First-principles data

## MnFePt (space group Fmm2, #42)
MACE-MPA-0 (machine-learned potential) results
unit cell volume (12 atoms): 165.8 Å³
volume per atom: 13.82 Å³

## Ti2IrAg (space group P4/mmm, #123)
HSE06 results
unit cell volume: 63.08 Å³
number of formula units Z: 1

## CoNiAl2 (space group P4/mmm, #123)
MEAM (force field) results
remark: doubtful: it relaxed to a cell whose proportions differ from the given one's by over 8%
unit cell volume (4 atoms): 47.37 Å³
volume per atom: 11.84 Å³

## NbV3Mo2 (space group P4/mmm, #123)
r²SCAN results
unit cell volume (Z = 1): 88.50 Å³
volume per atom: 14.75 Å³

## HgGaI4 (space group P-1, #2)
vdW-DF3-opt1 results
unit cell volume: 447.4 Å³
number of atoms in the cell: 12

## CsRbLi4BiSb (space group Pmm2, #25)
r²SCAN results
unit cell volume (8 atoms): 254.4 Å³

## TiCu3S4 (space group I-42m, #121)
vdW-DF3-opt2 results
unit cell volume: 292.5 Å³
number of atoms in the cell: 16
volume per atom: 18.28 Å³

## WSe2 (tungsten diselenide) (space group P63/mmc, #194)
r²SCAN+D4 results
unit cell volume (Z = 4): 261.0 Å³

## Zr2V2GeSi (space group P4mm, #99)
PBEsol results
unit cell volume: 97.08 Å³
number of atoms in the cell: 6

## Tl4Nb2S11 (space group P-1, #2)
BLYP results
remark: it relaxed far from the starting structure
unit cell volume: 1115 Å³
number of formula units Z: 2

## PtPd2NiSi4 (space group Pm, #6)
PBEsol results
unit cell volume (Z = 1): 111.7 Å³

## Al2PAs (space group F-43m)
MACE-MPA-0 (machine-learned potential) results
unit cell volume: 1404 Å³
number of formula units Z: 16

## Ba2CoO4 (space group P21/c, #14)
r²SCAN+U results
unit cell volume: 475.2 Å³
number of atoms in the cell: 28

## orpiment (arsenic trisulfide)
r²SCANh results
unit cell volume: 516.4 Å³
number of formula units Z: 4

## zincblende zinc oxide
PET-MAD-S 1.6+D3(BJ) (machine-learned potential) results
unit cell volume: 93.37 Å³
number of formula units Z: 4

## BaAs2H8 (space group C2/m, #12)
vdW-DF-cx results
unit cell volume (22 atoms): 339.7 Å³

## LaCoSi (space group P213)
r²SCAN results
unit cell volume: 237.1 Å³
number of formula units Z: 4

## copper molybdate-III (space group P-1, #2)
r²SCAN results
unit cell volume: 133.3 Å³
number of formula units Z: 2
volume per atom: 11.11 Å³

## gallium antimonide-I
optB88-vdW results
unit cell volume (8 atoms): 243.4 Å³
volume per atom: 30.42 Å³

## ZnNiS2 (space group Pc)
r²SCAN results
unit cell volume (Z = 2): 148.0 Å³

## RbLaVS4 (space group P-1, #2)
r²SCAN+rVV10 results
unit cell volume: 380.9 Å³
number of atoms in the cell: 14
volume per atom: 27.21 Å³

## K2Cu3PdF12 (space group C2, #5)
r²SCAN+U results
unit cell volume: 553.3 Å³
number of atoms in the cell: 36

## gamma-zirconium monohydride
SevenNet-l3i5 (machine-learned potential) results
unit cell volume: 52.98 Å³
number of formula units Z: 2
volume per atom: 13.24 Å³

## Sc3InAl2N6 (space group C2, #5)
PET-OMat-S (machine-learned potential) results
unit cell volume (Z = 2): 258.7 Å³

## GeSi2C2Sn (space group I-4m2)
OFR2 results
unit cell volume (12 atoms): 185.1 Å³

## Ni4Cu3In7 (space group P3m1, #156)
PBE results
remark: doubtful
unit cell volume: 284.0 Å³
number of atoms in the cell: 14
volume per atom: 20.29 Å³

## monoclinic TaNi3
r²SCAN0 results
unit cell volume (Z = 4): 194.7 Å³
volume per atom: 12.17 Å³

## Cd2Ni2SnSbO8 (space group P2/m)
r²SCAN results
unit cell volume: 357.6 Å³
number of atoms in the cell: 28
volume per atom: 12.77 Å³

## Ti3SnO8 (space group Immm, #71)
PET-MAD-S 1.6 (machine-learned potential) results
unit cell volume (24 atoms): 260.2 Å³
volume per atom: 10.84 Å³

## BaZn2(AsO4)2 (space group R-3, #148)
r²SCAN results
unit cell volume (hexagonal axes, Z = 3): 511.3 Å³
volume per atom: 13.11 Å³

## NaLiGeO3 (space group C2/m)
r²SCAN results
unit cell volume: 225.8 Å³
number of atoms in the cell: 24
volume per atom: 9.410 Å³

## InGa4NAs4 (space group R3m, #160)
PBEsol results
unit cell volume (hexagonal axes, 30 atoms): 632.9 Å³